According to HSE, the (100) tetragonal CsAgCl2 surface (9.9 Å thick film) has a calculated band gap of 3.86 eV. When CsAgCl2 (Cmcm) is measured, the optical gap is 4.38 eV (powder, indirect, microcrystals grown with NaCl additive (Na/Ag = 0.5), Tauc plot).

According to HSE, WO2IBr (Cc) has a calculated band gap of 0.99 eV.

At the HSE level, RbTi3NbO9 (Pmn21) shows a calculated band gap of 4.09 eV.

According to r²SCAN, Ca5V3O13 (P63/m) has a calculated band gap of 1.92 eV.

According to r²SCAN, CoAg (R-3m) (ε_biax = +1.6% in the (0001) plane) has a calculated band gap of 0.00 eV.

At the r²SCAN+rVV10 level, RbLiPaS3 (P21/m) shows a calculated band gap of 0.66 eV.

At the HSE level, Cd3Se2Te (Pmm2) shows a calculated band gap of 1.35 eV.

At the HSE12s level, the (110) HfZr2Ag surface (P4/mmm) (6.7 Å thick film) shows a calculated band gap of 0.00 eV.

According to HSE, FrTaBr6 (C2/c) has a calculated band gap of 2.98 eV.

At the HSEsol level, tellurium disulfide (R-3m) shows a calculated band gap of 0.75 eV.

According to r²SCAN+U, LiNi2O4 (Imma) has a calculated band gap of 0.45 eV.

According to HSE, Cs2MoI2Cl4 (I4/mmm) has a calculated band gap of 1.33 eV.

At the HSE level, Pt4Ag3 (R3) shows a calculated band gap of 0.00 eV.

At the HSE level, nickel stannate (R-3) shows a calculated band gap of 3.37 eV.

According to CAM-B3LYP, SrPb3Ga4O10 (P1) has a calculated band gap of 5.45 eV.

At the HSE level, sodium hexafluoroplatinate (P42/mnm) shows a calculated band gap of 4.93 eV.

At the HSE level, Mn2(SO4)(OH)2 (C2/c) shows a calculated band gap of 4.85 eV.

According to HSE, NaOsAsO6 (C2) has a calculated band gap of 1.88 eV.

According to r²SCAN, NaTa6Ga2C5 (P3m1) has a calculated band gap of 0.00 eV.

According to HSE, C20H10Cl2N2 (C2/c) has a calculated band gap of 2.34 eV.

According to r²SCAN, ordered Ba1.5Sr0.5TaMoO6 (Pn-3m) has a calculated band gap of 0.36 eV.

According to r²SCAN+rVV10, C18H15AgN4O4 (P-1) has a calculated band gap of 3.25 eV.

At the G0W0 with spin-orbit coupling level, Bi2SeS2 (R-3m) shows a calculated band gap of 0.66 eV.

At the GW (G0W0 from r²SCAN) level, AgCd2GaSe4 (I-42m) shows a calculated band gap of 1.56 eV. Experimentally, AgCd2GaSe4 (phase not stated) has a band gap of 1.74 eV (77 K, approximate value).

At the HSE level, Sr7BeMn16F48 (Cm) shows a calculated band gap of 4.55 eV.

At the DD-r²SCANH level, K2CAs2 (C2/m) shows a calculated band gap of 2.82 eV.

According to HSE, PbBeCrF6 (P1) has a calculated band gap of 3.92 eV.

According to HSE, AlB6N4P3 (R3m) (+1.5% biaxial strain in the (0001) plane) has a calculated band gap of 0.74 eV.

At the HSE level, Ti3MoRu3Co (P4mm) shows a calculated band gap of 0.00 eV.

At the r²SCAN level, NiPd2Si3 (P21/c) shows a calculated band gap of 0.00 eV.

At the LDA level, SrCa2Au3 (P4/mmm) shows a calculated band gap of 0.00 eV.

According to r²SCAN+rVV10, RuSnSi2As5 (P21/c) has a calculated band gap of 0.00 eV.